First-principles data

| Crystal | Symmetry | System | Theory | Total magnetic moment per atom [μ_B/atom] |
|---|---|---|---|---|
| K2InPuBr6 | P21/c | - | r2SCAN+rVV10 | 0.50 |
| MnFeSe2 | P-4m2, No. 115 | +3% uniaxial strain parallel to [001] | rev-vdW-DF2 | 0.79 |